DFT results

Q: What does PBE+U give for Ba3Sr2Cr5O14 [P-3m1]?
A: The cell volume (Z = 1) is 345.6 Å³.

Task: estimate the DFT (PBEsol) result for CaPbCrNbO6 [F-43m].
Answer: conventional cell volume (Z = 4) 477.5 Å³

Task: estimate the rev-vdW-DF2 result for Pd2Ga [P-62m].
Answer: cell volume (9 atoms) 134.7 Å³

Q: What does PBEsol+D3 give for Ca2BiSbO6 [R-3]?
A: The unit cell volume (hexagonal axes, Z = 3) is 426.7 Å³.

Task: estimate the DFT (r2SCAN) result for Ti3Cu4SiGe [P-6].
Answer: cell volume (9 atoms) 124.0 Å³

Q: What does PET-OMAD-S (machine-learned potential) give for ScInO3 [R3c]?
A: The volume of the conventional unit cell (hexagonal axes, Z = 6) is 365.1 Å³.

Q: What does hybrid DFT (HSE06) give for CsAuC2 [C2/m]?
A: The cell volume V (8 atoms) is 244.2 Å³.

Task: estimate the DFT (PBEsol) result for InGaAlP3 [Imm2].
Answer: cell volume V 262.5 Å³ and number of formula units Z 2

Q: What does DFT (r2SCAN) give for Nb5Fe4Pd [C2/m]?
A: The conventional cell volume (40 atoms) is 605.6 Å³.

Task: estimate the DFT (r2SCAN) result for Mn2AlGe [P4/mmm].
Answer: unit cell volume 55.24 Å³, number of atoms in the cell 4 and volume per atom 13.81 Å³

Q: What does SevenNet-0 (machine-learned potential) give for Mg2PtSn [P6_3/mmc]?
A: The unit cell volume is 158.4 Å³ and the number of atoms in the cell is 8.

Task: estimate the SevenNet-0 (machine-learned potential) result for UNi2 [Cmcm].
Answer: unit cell volume (Z = 4) 181.8 Å³

Q: What does DFT (r2SCAN) give for CoTi2S4 [C2/m]?
A: The volume of the conventional unit cell is 228.2 Å³ and the number of atoms in the cell is 14.

Q: What does PBE+U give for Gd4Os7Ge6 [Im-3m]?
A: The unit cell volume is 599.1 Å³ and the number of atoms in the cell is 34.

Task: estimate the DFT (r2SCAN) result for HfTa3B4 [Pmm2].
Answer: unit cell volume 92.72 Å³ and number of formula units Z 1

Task: estimate the DFT (PBEsol) result for MgSc2In [P4/mmm].
Answer: cell volume V 87.11 Å³ and number of atoms in the cell 4

Q: What does DFT (r2SCAN) give for Pd8Au2Al [C2/m]?
A: The volume of the unit cell is 334.8 Å³ and the number of atoms in the cell is 22.

Q: What does MACE-MPA-0 (machine-learned potential) give for Cd5S2Se2Te [I-4m2]?
A: The unit cell volume is 594.9 Å³ and the number of formula units Z is 2.

Task: estimate the MACE-MPA-0 (machine-learned potential) result for ordered AlSb0.5As0.5 [Pmn2_1].
Answer: cell volume V (8 atoms) 210.4 Å³

Task: estimate the r2SCAN+rVV10 result for MgSn2WO6 [R3m].
Answer: volume of the unit cell (hexagonal axes, Z = 3) 388.5 Å³

Q: What does BLYP give for Na4Cl3F [Pm-3m]?
A: The unit cell volume is 175.1 Å³ and the number of atoms in the cell is 8.

Q: What does rev-vdW-DF2 give for monoclinic tungsten trioxide [P2_1/c]?
A: The unit-cell volume (32 atoms) is 423.4 Å³.

Q: What does HSE06+D3 give for Ga2SnI6 [R3]?
A: The volume of the unit cell (hexagonal axes) is 1158 Å³, the number of atoms in the cell is 27 and the volume per atom is 42.89 Å³.

Task: estimate the rev-vdW-DF2 result for YGaSe3 [R3m].
Answer: unit cell volume (hexagonal axes) 394.8 Å³ and number of atoms in the cell 15

Task: estimate the r2SCAN+rVV10 result for Rb7Na3Er4(IO3)F21 [R3m].
Answer: volume of the unit cell (hexagonal axes, Z = 3) 1977 Å³ and volume per atom 16.90 Å³

Q: What does DFT (r2SCAN) give for CrMo [Fd-3m]?
A: The cell volume V is 217.1 Å³, the number of formula units Z is 8 and the volume per atom is 13.57 Å³.

Q: What does optB88-vdW give for CrTiSi3C5 [P3m1]?
A: The volume of the conventional unit cell is 112.4 Å³ and the number of formula units Z is 1.

Q: What does DFT (r2SCAN) give for AuCuIn2Te4 [I-42m]?
A: The volume of the unit cell (16 atoms) is 508.4 Å³ and the volume per atom is 31.77 Å³.

Q: What does PET-OMAD-S (machine-learned potential) give for YZnSb [P6_3/mmc]?
A: The volume of the conventional unit cell (12 atoms) is 268.6 Å³.

Q: What does DFT (r2SCAN) give for CoIn4 [Pm-3m]?
A: The volume of the conventional unit cell (5 atoms) is 121.5 Å³ and the volume per atom is 24.30 Å³.

Task: estimate the DFT (r2SCAN) result for Y3GaSe2 [Immm].
Answer: unit-cell volume 295.9 Å³ and number of atoms in the cell 12

Q: What does DFT (r2SCAN) give for Rb6Hg3Ge4O12 [P1]?
A: The conventional cell volume (25 atoms) is 486.5 Å³.